Ti6Mn5Au (Immm) by r²SCAN => unit cell volume 360.7 Å³, number of atoms in the cell 24
NaYF4 (P4/mmm) by r²SCAN => unit cell volume (6 atoms) 78.24 Å³
Ca$_2$Fe$_2$O$_7$ (Fd$\bar{3}$m, No. 227) by r²SCAN+U => unit cell volume 978.6 Å³, number of atoms in the cell 88
Fe$_3$CoRh$_2$ (Cmmm, No. 65) by r²SCAN => unit cell volume 306.7 Å³, number of formula units Z 4